Calculated properties

Crystal & Space group & Method & Remark & Energy of mixing ΔE_mix (reference states: ScRhTe and ScRhS, both in space group F-43m) [meV/atom] \\
\hline
cubic Sc4Rh4Te3S & #215 & HSE12 & doubtful: it includes the strain energy of another functional's geometry & 35.79 \\